Simulation summary

According to r2SCAN+rVV10, Mg2TeS [I-42d] has a rms displacement along one axis at 298 K (Mg) of 0.125 Å, a rms displacement along one axis at 298 K (Te) of 0.119 Å and a rms displacement along one axis at 298 K (S) of 0.112 Å.
According to r2SCAN+rVV10, AgRb₂Se₄V [Fddd] has a rms displacement along one axis at 298 K (Rb) of 0.183 Å, a rms displacement along one axis at 298 K (Ag) of 0.173 Å, a rms displacement along one axis at 298 K (V) of 0.122 Å and a rms displacement along one axis at 298 K (Se) of 0.152 Å.